Computed values

zinc blende indium monoantimonide in F$\bar{4}$3m by DFT-LDA → cell volume (Z = 4) 266.5 Å³
monoclinic RbV$_5$Se$_8$ in C2/m by r2SCAN meta-GGA → cell volume (Z = 2) 609.8 Å³